With r²SCAN+rVV10, we obtain for TiSb₃S₈ [No. 166] (at 600 K) (remark: metallic, and in good metals electrons carry most of the heat; the lattice part leaves out scattering by electrons, so may be too high) a single-grain lattice thermal conductivity κl (a axis, 100 nm grain) of 2.6 W/(m·K), a κL along b in a single 100 nm grain of 2.6 W/(m·K) and a lattice contribution to the thermal conductivity along c within one grain of size 100 nm of 0.59 W/(m·K).
With r²SCAN+U, we obtain for ZnFeAlO4 [Imma] (at 600 K) a single-grain lattice thermal conductivity κl (a axis, 100 nm grain) of 6.2 W/(m·K), a κL along b in a single 100 nm grain of 6.4 W/(m·K) and a lattice contribution to the thermal conductivity along c within one grain of size 100 nm of 5.7 W/(m·K).
With r2SCAN, we obtain for Ca(PF₆)F [No. 2] (at 300 K) a lattice contribution to the thermal conductivity along c within one grain of size 100 nm of 1.1 W/(m·K).
Calculations on FeRuTe₄ [No. 10] (at 600 K) with r2SCAN yield a single-grain lattice thermal conductivity κl (a axis, 100 nm grain) of 6.0 W/(m·K), a κL along b in a single 100 nm grain of 6.6 W/(m·K) and a lattice contribution to the thermal conductivity along c within one grain of size 100 nm of 5.4 W/(m·K).
With r2SCAN, we obtain for LaCuO₂ [No. 194] (at 300 K) a single-grain lattice thermal conductivity κl (a axis, 100 nm grain) of 5.8 W/(m·K), a κL along b in a single 100 nm grain of 5.8 W/(m·K) and a lattice contribution to the thermal conductivity along c within one grain of size 100 nm of 6.8 W/(m·K).
With r²SCAN+rVV10, we obtain for LiAgGa₂Te₄ [No. 82] (at 300 K) a single-grain lattice thermal conductivity κl (a axis, 100 nm grain) of 1.5 W/(m·K), a κL along b in a single 100 nm grain of 1.5 W/(m·K) and a lattice contribution to the thermal conductivity along c within one grain of size 100 nm of 1.3 W/(m·K).
With r²SCAN+rVV10, we obtain for ordered Sr₀.₇₅Ca₀.₂₅Te [No. 65] (at 600 K) a single-grain lattice thermal conductivity κl (a axis, 100 nm grain) of 2.5 W/(m·K), a κL along b in a single 100 nm grain of 2.3 W/(m·K) and a lattice contribution to the thermal conductivity along c within one grain of size 100 nm of 2.6 W/(m·K).
Calculations on Cu₂BS₃ [No. 9] (at 300 K) with r2SCAN (remark: metallic, and in good metals electrons carry most of the heat; the lattice part leaves out scattering by electrons, so may be too high) yield a single-grain lattice thermal conductivity κl (a axis, 100 nm grain) of 4.2 W/(m·K), a κL along b in a single 100 nm grain of 3.8 W/(m·K) and a lattice contribution to the thermal conductivity along c within one grain of size 100 nm of 4.4 W/(m·K).
With r2SCAN, we obtain for Mg₃CrN₄ [No. 31] (at 600 K) a single-grain lattice thermal conductivity κl (a axis, 100 nm grain) of 8.7 W/(m·K), a κL along b in a single 100 nm grain of 6.6 W/(m·K) and a lattice contribution to the thermal conductivity along c within one grain of size 100 nm of 9.2 W/(m·K).
With r2SCAN, we obtain for Sr₂YCu₂GaO₇ [No. 46] (at 300 K) a single-grain lattice thermal conductivity κl (a axis, 100 nm grain) of 1.5 W/(m·K), a κL along b in a single 100 nm grain of 2.8 W/(m·K) and a lattice contribution to the thermal conductivity along c within one grain of size 100 nm of 3.3 W/(m·K).
Calculations on Sr₂CaSe₃ [No. 164] (at 600 K) with r²SCAN+rVV10 yield a single-grain lattice thermal conductivity κl (a axis, 100 nm grain) of 3.4 W/(m·K), a κL along b in a single 100 nm grain of 3.4 W/(m·K) and a lattice contribution to the thermal conductivity along c within one grain of size 100 nm of 3.1 W/(m·K).
Calculations on SrCuCr2O8 [P-1] (at 300 K) with r2SCAN yield a single-grain lattice thermal conductivity κl (a axis, 100 nm grain) of 1.1 W/(m·K), a κL along b in a single 100 nm grain of 1.7 W/(m·K) and a lattice contribution to the thermal conductivity along c within one grain of size 100 nm of 1.0 W/(m·K).